DFT results

DFT (r2SCAN) gives ZrTiSnC (#164) a Zr 4d PDOS at EF (states/eV/Zr atom) of 0.61, a Ti 3d PDOS at EF (states/eV/Ti atom) of 0.68, a Sn 5s PDOS at EF (states/eV/Sn atom) of 0.019, a Sn 5p PDOS at EF (states/eV/Sn atom) of 0.20 and a C 2p PDOS at EF (states/eV/C atom) of 0.049.
r2SCAN+rVV10 gives GdScBr6 (#5) an average on-site IFC (Gd) of 141 N/m, an average on-site IFC (Sc) of 136 N/m and an average on-site IFC (Br) of 67 N/m.
HSE06+D3 predicts that Sn12PoS23 (#1) has a theoretical electronic band gap of 0.85 eV.
r2SCAN+U+rVV10 predicts that PbMnCl6 (#15) has an absolute difference between majority- and minority-spin VBM energies of 0.05 eV and an energy separation between the spin-up and spin-down conduction band minima of 1.70 eV.
DFT (LDA) predicts that C8H6N2S6 (#14) (under 1 GPa) has a conduction-band effective mass of 0.55 m_e.
r2SCAN+rVV10 gives a substitutional Ni impurity at the Al site (site 4 of 5) in ordered In0.375Al0.625P (#160) (1 of 20 replaced) (remark: doubtful: the moment doesn't fit the electron count, so bands are partly filled on this k-mesh) a theoretical largest Eg near the Fermi energy of 0.817 eV and a theoretical energy gap between occupied and unoccupied states of 0.000 eV.
DFT (r2SCAN) predicts that AgIr2O6 (P-31m) has a largest magnetic moment from the spin density integrated over an atomic sphere of 0.53 Bohr magnetons.
DFT (r2SCAN) predicts that WMn2Pt9 (#123) has a modulus of elasticity in shear of 100 GPa, a Young's modulus of 264 GPa, a Poisson's ratio of 0.32, a mass density of 18.8 g/cc, a modulus of hydrostatic compression of 244 GPa and a Ranganathan–Ostoja-Starzewski anisotropy index of 0.33.
DFT (r2SCAN) predicts that Ti2AuAl (#123) has a net spin moment of 0.00 μB per atom.
DFT (r2SCAN) gives AuGaSn2 (R3m) an Im ε_inter at ħω = 0.5 eV of 68, an Im ε_inter at ħω = 0.75 eV of 66, an Im ε_inter at ħω = 1 eV of 73, an Im ε_inter at ħω = 1.25 eV of 46, an Im ε_inter at ħω = 1.5 eV of 28 and an Im ε_inter at ħω = 2 eV of 19.
rVV10 gives C10H6Al2F4N4 (#12) a conduction-band effective mass of 3.24 m_e.
DFT-PBEsol predicts that Ba2Fe2OS2F2 (#139) has a lowest zone-center optical phonon frequency (negative if imaginary) of 52.66 cm-1.
r2SCAN+U predicts that the (100) MgMo2O5 surface (#63) (top layer a half layer of MgMo2O5, then MgMo2O5) has a Δz of surface Mg (positive away from the slab center) of -0.16 Å and a Δz of surface Mo (positive away from the slab center) of -0.02 Å.
DFT (r2SCAN) predicts that Sc4Ir5Al (#123) has a formation energy of -1.09 eV atom⁻¹.
r2SCAN+rVV10 gives Cs2ThUS6 (#225) a valence-band separation Ev1 − Ev2 of 0.00 eV.
DFT (r2SCAN) predicts that LaSn2TaO6 (#148) has a theoretical electronic band gap of 2.86 eV.
HSE06 + spin-orbit coupling predicts that electrons in SrGa2Te4 (Cccm) has a (PF/τ)_max (300 K) of 2.0 ×10¹⁰ W/(m K² s), a (PF/τ)_max (600 K) of 5.3 ×10¹⁰ W/(m K² s) and a (PF/τ)_max (900 K) of 9.4 ×10¹⁰ W/(m K² s).
r2SCAN+rVV10 predicts that a-Hf0.6Y0.16Zr0.16Mg0.08O1.84 (remark: a learned potential made the glass) has a ρ of 7.88 g/cc.
DFT (r2SCAN) predicts that Ti2Pt9Au (#123) has a second-order elastic constant C11 of 336 GPa, a second-order elastic constant C12 of 208 GPa, a second-order elastic constant C13 of 195 GPa, a second-order elastic constant C33 of 332 GPa, a second-order elastic constant C44 of 90.2 GPa and a second-order elastic constant C66 of 124 GPa.
r2SCAN+rVV10 predicts that P6/mmm YCu5(10-10) on Fm-3m BaO(100) (remark: this method failed a lab check: work of separation) has a W_sep of 1.16 J/m2.
r2SCAN+rVV10 predicts that PtSnBi3 (#12) has a formation energy of -0.09 eV atom⁻¹.
DFT (r2SCAN) predicts that YFe4Si (#65) has a largest magnetic moment from the spin density integrated over an atomic sphere of 2.59 Bohr magnetons and an altermagnetic stabilisation energy, min E_other − min EAM of -278 meV per magnetic atom.
DFT (r2SCAN) predicts that NiCu (Pmmn) has a Ni 3d PDOS at EF (states/eV/Ni atom) of 1.76 and a Cu 3d PDOS at EF (states/eV/Cu atom) of 0.19.
SevenNet-0 (machine-learned potential) predicts that Ta3CoNi2Si3 (P3m1) has an elastic modulus C11 of 191.3 GPa, an elastic modulus C12 of 138.7 GPa, an elastic modulus C13 of 147.6 GPa, an elastic modulus C33 of 213.6 GPa and an elastic modulus C44 of -21.75 GPa.